GeSi4 [R-3m] by Tersoff (force field) => cell volume (hexagonal axes) 615.5 Å³, number of formula units Z 6
SnTe [Pnma, No. 62] by rev-vdW-DF2 => unit cell volume 257.1 Å³, number of formula units Z 4
Sr2GeVO6 [P-3m1, No. 164] by DFT (PBEsol) => unit-cell volume (10 atoms) 125.4 Å³
CaZrSiGeO7 [P1] by r2SCAN meta-GGA => cell volume (11 atoms) 143.2 Å³, volume per atom 13.01 Å³
BaSc3Al8 [P3m1, No. 156] by OFR2 => volume of the unit cell 233.7 Å³, number of atoms in the cell 12
Na4CuP2 [R-3m, No. 166] by r2SCAN meta-GGA => unit cell volume (hexagonal axes) 497.6 Å³, number of formula units Z 3
TaC [R3m, No. 160] by DFT (PBEsol) => unit-cell volume (hexagonal axes, 66 atoms) 905.7 Å³
SnC [P63mc] by DFT (PBEsol) => cell volume (8 atoms) 126.8 Å³